DFT results

r²SCAN predicts that CsS3Si (P-1, #2) (-1.5% [100] uniaxial strain) has a lowest optical phonon at the zone centre (negative if imaginary) of 52.71 cm⁻¹, a mean electronic relative permittivity of 4.241 and a long-wavelength refractive index (mean over directions) of 2.059.
HSE06 gives HgZnCdSe3 (Cc) a lowest optical phonon at the zone centre (negative if imaginary) of 30.21 cm⁻¹.
PET-MAD-S 1.6 (machine-learned potential) gives InGa3AlAs2Sb3 (Cm) (at 3 GPa) a lowest optical phonon at the zone centre (negative if imaginary) of 39.48 cm⁻¹.
LDA predicts that ordered Si0.5Sn0.5 (P63mc, #186) (biaxial ε_∥ = -1%, (0001) plane) has a lowest optical phonon at the zone centre (negative if imaginary) of 37.22 cm⁻¹.
PBEsol gives BaHgIn (P63/mmc) a lowest optical phonon at the zone centre (negative if imaginary) of 45.47 cm⁻¹.
r²SCAN predicts that O2TeY2 (I4/mmm, #139) (biaxial ε_∥ = +0.8%, (110) plane) has a lowest optical phonon at the zone centre (negative if imaginary) of 58.28 cm⁻¹.
MACE-MPA-0 (machine-learned potential) predicts that Pd4Ru2Sc3Zr3 (I4/mmm, #139) has a lowest optical phonon at the zone centre (negative if imaginary) of 65.01 cm⁻¹.
r²SCAN predicts that Al7P4Sb3 (R3m, #160) (using the Ga7P4Sb3 cell parameters) has a lowest optical phonon at the zone centre (negative if imaginary) of 37.12 cm⁻¹.
rev-vdW-DF2 predicts that PdRhY2 (P4/mmm, #123) has a lowest optical phonon at the zone centre (negative if imaginary) of 87.57 cm⁻¹.
PET-OMat-S (machine-learned potential) gives Ni5V (Cmmm, #65) a lowest optical phonon at the zone centre (negative if imaginary) of 174.4 cm⁻¹.
PBEsol gives Ga4Al3NAs6 (R3m) (on the lattice of Ga4Al3NP6) a lowest optical phonon at the zone centre (negative if imaginary) of 31.14 cm⁻¹.
PBEsol predicts that AgZnAsO4 (I-4) (+1.5% biaxial strain in the (001) plane, other dimensions held) has a lowest optical phonon at the zone centre (negative if imaginary) of 42.55 cm⁻¹, a mean electronic relative permittivity of 3.900, a long-wavelength refractive index (mean over directions) of 1.975 and a birefringence (extraordinary less ordinary index) of -0.099.
HSE06 predicts that ordered Ga0.25Al0.75P0.75Sb0.25 (P3m1, #156) has a lowest optical phonon at the zone centre (negative if imaginary) of 55.25 cm⁻¹.
GFN1-xTB (tight binding) predicts that AsIn6NP4 (R3, #146) has a lowest optical phonon at the zone centre (negative if imaginary) of 41.70 cm⁻¹.
MACE-MPA-0 (machine-learned potential) gives Au2GaMn (Fm-3m, #225) (+1.2% [110] uniaxial strain) a lowest optical phonon at the zone centre (negative if imaginary) of 72.59 cm⁻¹.
MEAM (force field) predicts that MoPt2-type VPt2 (Immm) (-1.5% biaxial strain in the (010) plane) has a lowest optical phonon at the zone centre (negative if imaginary) of 112.2 cm⁻¹.
PBEsol gives Ti4PtZn (Cmmm) (on the lattice of Hf4PtZn) a lowest optical phonon at the zone centre (negative if imaginary) of -69.18 cm⁻¹.
WC predicts that Mg2O4Pd (Cmmm, #65) has a lowest optical phonon at the zone centre (negative if imaginary) of 166.0 cm⁻¹.
HSE06 gives CuGe2La2Pd (P-6m2, #187) a lowest optical phonon at the zone centre (negative if imaginary) of 37.88 cm⁻¹.
MACE-MPA-0 (machine-learned potential) predicts that Ba2HfOS3 (Immm, #71) has a lowest optical phonon at the zone centre (negative if imaginary) of -65.34 cm⁻¹.
PBEsol gives AsHMg2 (R-3m, #166) a lowest optical phonon at the zone centre (negative if imaginary) of -357.2 cm⁻¹.
PET-MAD-S 1.6 (machine-learned potential) gives Ba2Sb (I4/mmm, #139) a lowest optical phonon at the zone centre (negative if imaginary) of 47.54 cm⁻¹.
PET-OMat-S (machine-learned potential) gives B2Co2NSr (I4/mmm, #139) (under 5 GPa pressure) a lowest optical phonon at the zone centre (negative if imaginary) of 156.3 cm⁻¹.
r²SCAN gives AsBe4CsP2 (P4/mmm, #123) a lowest optical phonon at the zone centre (negative if imaginary) of 66.84 cm⁻¹, a mean lattice thermal conductivity at 300 K of 8.471 W/(m K), a lattice thermal conductivity across the c axis at 300 K of 11.15 W/(m K), a lattice thermal conductivity along the c axis at 300 K of 3.110 W/(m K) and a mean lattice thermal conductivity at 300 K with a single isotope of each element of 8.471 W/(m K).
PET-OMat-S (machine-learned potential) gives KLa2NbO6 (C2/m, #12) (biaxially strained by +3% in the (010) plane, cell otherwise fixed) a lowest optical phonon at the zone centre (negative if imaginary) of 74.38 cm⁻¹.
PBEsol gives AgGaTe2 (I-42d, #122) (biaxial ε_∥ = +3%, (110) plane) a lowest optical phonon at the zone centre (negative if imaginary) of 34.25 cm⁻¹.
r²SCAN predicts that ordered Mg0.2Cd0.8S0.4Se0.6 (Imm2, #44) (biaxial ε_∥ = -3%, (001) plane) has a lowest optical phonon at the zone centre (negative if imaginary) of 32.87 cm⁻¹, a mean electronic relative permittivity of 5.631 and a long-wavelength refractive index (mean over directions) of 2.373.
r²SCAN gives LuNaS2 (R-3m, #166) (biaxially strained by +3% in the (0001) plane, cell otherwise fixed) a lowest optical phonon at the zone centre (negative if imaginary) of 107.9 cm⁻¹, a mean electronic relative permittivity of 4.705, a long-wavelength refractive index (mean over directions) of 2.169 and a birefringence (extraordinary less ordinary index) of -0.287.
SevenNet-l3i5+D3(BJ) (machine-learned potential) gives Cs2F4OSTe (Cm, #8) a lowest optical phonon at the zone centre (negative if imaginary) of 28.06 cm⁻¹.
rev-vdW-DF2 gives ordered Zr0.5Ti0.5Te2Br2 (C2, #5) a lowest optical phonon at the zone centre (negative if imaginary) of 46.83 cm⁻¹.
r²SCAN gives AlB2-type MgB2 (P6/mmm) (+3% shear strain between [1-100] and [11-20]) a lowest optical phonon at the zone centre (negative if imaginary) of 329.4 cm⁻¹.
r²SCAN predicts that BaO4Se (I41/amd, #141) has a lowest optical phonon at the zone centre (negative if imaginary) of 62.89 cm⁻¹.